Calculated properties

Zn3TeSe2 [I-4m2] (light: lamp, lifetime: 1, gap: HSE06, bands: semilocal, shift: -0.15) was studied in HSE06, with r²SCAN's spin-orbit correction and a shift set by hand (remark: with an input set by hand), where its computed band-gap energy (E_g) in the PV cell equals 1.75 eV.